First-principles data

r2SCAN predicts that Ag5(HF2)2F8 [C2/m] has a unit cell volume of 491.3 Å³ and a number of atoms in the cell of 38.
r2SCAN+rVV10 predicts that LiAgInF5 [C2/c] has a unit cell volume (32 atoms) of 441.9 Å³.
r2SCAN+rVV10 predicts that PdAlGe2Ir2Te3 [P21/c] has a unit cell volume of 729.4 Å³ and a number of atoms in the cell of 36.
r2SCAN+U+rVV10 predicts that FeOBr [Pca21] has a unit cell volume of 261.1 Å³ and a number of atoms in the cell of 12.
r2SCAN gives Sn4SiGe5 [Cm] a unit cell volume of 541.4 Å³, a number of formula units Z of 2 and a volume per atom of 27.07 Å³.
r2SCAN gives ZnMg2Se2S [Cc] a unit cell volume (24 atoms) of 570.7 Å³ and a volume per atom of 23.78 Å³.
r2SCAN gives GaYC3 [P6/mmm] a unit cell volume of 134.0 Å³ and a number of formula units Z of 2.
r2SCAN predicts that brannerite-type V2CuO6 [C2/m] has a unit cell volume of 198.2 Å³ and a number of atoms in the cell of 18.
optB88-vdW gives ZnRuNbHf [I4/mmm] (remark: doubtful: it relaxed to a cell whose proportions differ from the given one's by over 8%) a unit cell volume (16 atoms) of 267.6 Å³.
r2SCAN gives SnCaLi [P-6m2] a unit cell volume (9 atoms) of 225.3 Å³.
PET-MAD-S 1.6 (machine-learned potential) predicts that Cd3PbSe2Te2 [Amm2] has a unit cell volume (16 atoms) of 522.9 Å³.
PBEsol gives NbSi5C6 [P3m1] a unit cell volume of 131.2 Å³ and a number of formula units Z of 1.
r2SCAN+U predicts that CrK2RbF8 [P2/m] has a unit cell volume (12 atoms) of 195.8 Å³.
MACE-MPA-0 (machine-learned potential) predicts that Pb2SiO4 [Pnma] has a unit cell volume of 457.6 Å³ and a number of atoms in the cell of 28.
LDA gives Al2ZnTe4 [P-42m] a unit cell volume of 202.1 Å³ and a number of formula units Z of 1.
PBE gives NbPd3LiTe4 [P-43m] a unit cell volume (Z = 1) of 242.9 Å³.
r2SCAN predicts that Nb5Si3P [P63/mcm] has a unit cell volume of 280.8 Å³ and a number of formula units Z of 2.
PET-MAD-S 1.6 (machine-learned potential) predicts that SnSrTl2Te4 [I-42m] has a unit cell volume of 573.9 Å³ and a number of atoms in the cell of 16.
HSE06 gives Ga3In3Sb5As [Pm] a unit cell volume (Z = 2) of 779.0 Å³.
r2SCAN gives Pb2BeMgP2As2 [P1] a unit cell volume (Z = 1) of 198.4 Å³.
rev-vdW-DF2 predicts that SnGe3S8 [P1] has a unit cell volume of 306.7 Å³, a number of formula units Z of 1 and a volume per atom of 25.55 Å³.
r2SCANh predicts that TiKON [Pca21] has a unit cell volume of 1039 Å³ and a number of atoms in the cell of 64.
PET-OMat-S (machine-learned potential) predicts that Co3WMo [Cc] has a unit cell volume of 251.4 Å³ and a number of formula units Z of 4.
r2SCAN+U+rVV10 gives FeKCl4 [P21/m] a unit cell volume (Z = 2) of 334.6 Å³.